Simulation summary

Formula  Space group  System  Method  Result
AlInZnSe4  I-4  evaluated at temperature T = 300 K  r2SCAN+rVV10  100 × F_cubic/F_harmonic at classical thermal displacements 18; % of heat-carrying phonon scattering from 4ph processes 9; Wigner coherence term as a percentage of total κ_L 1
Sr10MgRu4O20  I4/m  at 600 K  r2SCAN meta-GGA  100 × F_cubic/F_harmonic at classical thermal displacements 22; % of heat-carrying phonon scattering from 4ph processes 11
SrPtB2O6  R-3  evaluated at temperature T = 300 K  r2SCAN meta-GGA  100 × F_cubic/F_harmonic at classical thermal displacements 13; % of heat-carrying phonon scattering from 4ph processes 6; Wigner coherence term as a percentage of total κ_L 2
Fe2CaPN  Cmcm  evaluated at temperature T = 300 K  r2SCAN meta-GGA  100 × F_cubic/F_harmonic at classical thermal displacements 16; % of heat-carrying phonon scattering from 4ph processes 3; Wigner coherence term as a percentage of total κ_L 1
WIn6O12  R-3  evaluated at temperature T = 300 K  r2SCAN meta-GGA  100 × F_cubic/F_harmonic at classical thermal displacements 16; % of heat-carrying phonon scattering from 4ph processes 7; Wigner coherence term as a percentage of total κ_L 19
AgAlSnSe4  I-4  at 600 K  r2SCAN+rVV10  100 × F_cubic/F_harmonic at classical thermal displacements 27; % of heat-carrying phonon scattering from 4ph processes 29; Wigner coherence term as a percentage of total κ_L 12
α-GaLi5O4  -  evaluated at temperature T = 600 K  r2SCAN meta-GGA  100 × F_cubic/F_harmonic at classical thermal displacements 29; % of heat-carrying phonon scattering from 4ph processes 7; Wigner coherence term as a percentage of total κ_L 33
ZnCaSrSb2  Cmc21  evaluated at temperature T = 300 K  r2SCAN+rVV10  100 × F_cubic/F_harmonic at classical thermal displacements 20; % of heat-carrying phonon scattering from 4ph processes 12; Wigner coherence term as a percentage of total κ_L 8
Ag3VSeS3  R3m  at 300 K  r2SCAN+rVV10  100 × F_cubic/F_harmonic at classical thermal displacements 22; % of heat-carrying phonon scattering from 4ph processes 46; Wigner coherence term as a percentage of total κ_L 8
MgCuP4O12  C2/c  evaluated at temperature T = 600 K  r2SCAN meta-GGA  100 × F_cubic/F_harmonic at classical thermal displacements 19; % of heat-carrying phonon scattering from 4ph processes 27; Wigner coherence term as a percentage of total κ_L 53
Sr2BaS3  Immm  evaluated at temperature T = 600 K  r2SCAN+rVV10  100 × F_cubic/F_harmonic at classical thermal displacements 25; % of heat-carrying phonon scattering from 4ph processes 12; Wigner coherence term as a percentage of total κ_L 5
CuGaTeSe  I212121  at 300 K  r2SCAN+rVV10  100 × F_cubic/F_harmonic at classical thermal displacements 21; % of heat-carrying phonon scattering from 4ph processes 14; Wigner coherence term as a percentage of total κ_L 1
MgHfWO6  P42nm  at 600 K  r2SCAN meta-GGA  100 × F_cubic/F_harmonic at classical thermal displacements 20; % of heat-carrying phonon scattering from 4ph processes 15; Wigner coherence term as a percentage of total κ_L 23
Gd2O2Te  I4/mmm  at 300 K  r2SCAN meta-GGA  100 × F_cubic/F_harmonic at classical thermal displacements 15; % of heat-carrying phonon scattering from 4ph processes 9; Wigner coherence term as a percentage of total κ_L 3
Pt3NiSi4  P21/m  evaluated at temperature T = 600 K  r2SCAN meta-GGA  100 × F_cubic/F_harmonic at classical thermal displacements 26; % of heat-carrying phonon scattering from 4ph processes 14; Wigner coherence term as a percentage of total κ_L 11
AlCaH5  P21/c  evaluated at temperature T = 300 K  r2SCAN meta-GGA  100 × F_cubic/F_harmonic at classical thermal displacements 18; % of heat-carrying phonon scattering from 4ph processes 6; Wigner coherence term as a percentage of total κ_L 8
VLa3O6  Cmc21  evaluated at temperature T = 300 K  r2SCAN+U  100 × F_cubic/F_harmonic at classical thermal displacements 17; % of heat-carrying phonon scattering from 4ph processes 7; Wigner coherence term as a percentage of total κ_L 15
AlAgGeTe4  I-4  evaluated at temperature T = 600 K  r2SCAN+rVV10  100 × F_cubic/F_harmonic at classical thermal displacements 28; % of heat-carrying phonon scattering from 4ph processes 21; Wigner coherence term as a percentage of total κ_L 7
Rb2MoO3(SeO3)  Pnma  at 300 K  r2SCAN meta-GGA  100 × F_cubic/F_harmonic at classical thermal displacements 16
ScNb3P6O24  R3  evaluated at temperature T = 300 K  r2SCAN meta-GGA  100 × F_cubic/F_harmonic at classical thermal displacements 13
Sr2GdSbO6  P21/c  at 300 K  r2SCAN meta-GGA  100 × F_cubic/F_harmonic at classical thermal displacements 14; % of heat-carrying phonon scattering from 4ph processes 10; Wigner coherence term as a percentage of total κ_L 12
In2YbSe4  Cccm  evaluated at temperature T = 300 K  r2SCAN+rVV10  100 × F_cubic/F_harmonic at classical thermal displacements 20; % of heat-carrying phonon scattering from 4ph processes 9; Wigner coherence term as a percentage of total κ_L 14
Al2Ge2O7  C2/c  evaluated at temperature T = 300 K  r2SCAN meta-GGA  100 × F_cubic/F_harmonic at classical thermal displacements 14; % of heat-carrying phonon scattering from 4ph processes 11; Wigner coherence term as a percentage of total κ_L 5
perovskite TiYO3  -  evaluated at temperature T = 300 K  r2SCAN+U  100 × F_cubic/F_harmonic at classical thermal displacements 14; % of heat-carrying phonon scattering from 4ph processes 6; Wigner coherence term as a percentage of total κ_L 9